According to DFT-PBEsol, CoNi<sub>3</sub>Si<sub>4</sub> [Pm] has a unit cell volume (8 atoms) of 93.67 Å³. At the DFT-PBEsol level, Y2ZnHfO6 [C2/m] shows a unit cell volume (Z = 2) of 248.0 Å³ and a volume per atom of 12.40 Å³. According to DFT (r2SCAN), IrSi2 [Pnnm] has a unit cell volume (6 atoms) of 93.40 Å³. According to PET-OMat-S (machine-learned potential), Mn<sub>4</sub>Pd<sub>3</sub>Cu [P4/mmm] (remark: not the ground state) has a unit cell volume of 117.6 Å³ and a number of atoms in the cell of 8. At the PET-OMat-S (machine-learned potential) level, CaNbVO6 [Cm] shows a volume of the conventional unit cell of 244.0 Å³ and a number of atoms in the cell of 18. According to r2SCAN+rVV10, ScSb<sub>3</sub>Te<sub>6</sub> [C2/m] has a unit cell volume of 1300 Å³ and a number of formula units Z of 4. At the DFT-PBEsol level, NiAg<sub>8</sub> [I4/mmm] shows a volume of the conventional unit cell of 286.4 Å³ and a number of atoms in the cell of 18. At the MACE-MPA-0 (machine-learned potential) level, RbSeO<sub>4</sub> [P-1] shows a cell volume of 237.2 Å³ and a number of formula units Z of 2.